First-principles data

| Formula | Space group | Method | Average DOS within approximately ±0.2 eV of the Fermi level [states/eV per atom] | Mean Fermi speed [10⁵ m/s] | Polarization-averaged intraband plasma energy [eV] | Unscreened plasma energy in the basal plane [eV] | c-axis Drude plasma frequency [eV] | Orientationally averaged ρλ figure of merit [10⁻¹⁶ Ω m²] |
|---|---|---|---|---|---|---|---|---|
| AlNi | No. 187 | PBEsol | 0.378 | 6.243 | 6.178 | 4.833 | 8.235 | 10.07 |